{"compound": "AlB2-type ScB2", "method": "DFT-PBE", "average DOS within approximately ±0.2 eV of the Fermi level [states/eV per atom]": 0.309, "mean Fermi speed [10⁵ m/s]": 5.953}
{"compound": "SnF4", "space_group": "I4/mmm, No. 139", "system": "two-dimensional (2D) nanosheet, 2 monolayers", "method": "DFT (LDA)", "VBM depth below vacuum [eV]": 10.98}
{"compound": "Sc6Ru7Al16", "space_group": "Fm-3m, No. 225", "method": "DFT-r2SCAN", "a* − b*": -9}
{"compound": "HgSO4", "space_group": "I-4, No. 82", "measured": "HgSO4 (Pmn21): density = 6.47 g/cm³", "method": "r2SCANh", "computed Eg (direct) [eV]": 4.50, "ρ [g cm⁻³]": 5.63}
{"compound": "MgMn2N2", "space_group": "P4_2/nmc, No. 137", "method": "DFT-r2SCAN", "volume per atom [Å^3/atom]": 12.2}
{"compound": "CaSnI4", "space_group": "Pmma, No. 51", "method": "optB86b-vdW", "volume per atom [Å^3/atom]": 40.8}
{"compound": "Na2Sn2O3", "space_group": "R32, No. 155", "method": "DFT-r2SCAN", "optical permittivity ε_opt": 5.10, "lowest optical phonon frequency [1/cm]": -110, "highest Γ-point phonon frequency including LO–TO splitting [1/cm]": 718}
{"compound": "BaGeO3", "space_group": "P2_12_12_1, No. 19", "method": "DFT-r2SCAN", "ΔHf [eV per atom]": -2.49}